[r2SCAN+rVV10] KBrF (I4/mmm): unit cell volume = 277.3 Å³, number of atoms in the cell = 12
[DFT-r2SCAN] LaVO3 (Pnma): unit cell volume = 240.6 Å³, number of formula units Z = 4
[rev-vdW-DF2] K (Im-3m): unit cell volume (2 atoms) = 143.9 Å³
[DFT-r2SCAN] Ti2W3SbAs9 (C2/m): unit cell volume (Z = 4) = 1061 Å³, volume per atom = 17.69 Å³
[PET-OMat-S (machine-learned potential)] CdHgTe2 (P4/mmm): unit cell volume = 115.7 Å³, number of atoms in the cell = 4, volume per atom = 28.93 Å³
[DFT-PBE] Pb2InNbO6 (P4/mmm): unit cell volume (Z = 1) = 142.4 Å³
[SCAN+rVV10] SrPtH2 (R-3m): unit cell volume (hexagonal axes) = 195.8 Å³, number of formula units Z = 3
[SCAN+rVV10] Ti2SnS5Se (P3m1): unit cell volume = 190.5 Å³, number of atoms in the cell = 9
[DFT-HSE06] Rb2AlGaSe3S (P1): unit cell volume = 257.9 Å³, number of formula units Z = 1
[SevenNet-l3i5 (machine-learned potential)] NaAuC2N2 (R-3): unit cell volume (hexagonal axes) = 987.8 Å³, number of formula units Z = 9
[DFT-r2SCAN] Mg2Ir5ZnP2 (P4/mbm): unit cell volume (20 atoms) = 289.2 Å³
[DFT-r2SCAN] TaNb2N3 (P-62m): unit cell volume = 68.70 Å³, number of atoms in the cell = 6
[DFT-r2SCAN] LaIrAuAl5 (Imm2): unit cell volume (Z = 2) = 302.6 Å³
[DFT-HSE06] BaAg2GeS4 (I222): unit cell volume (Z = 2) = 384.7 Å³
[DFT-r2SCAN] Ti4CAs2 (Pbam): unit cell volume = 214.3 Å³, number of formula units Z = 2
[GFN1-xTB (tight binding)] In5Al3P7As (Cm): unit cell volume (32 atoms) = 779.8 Å³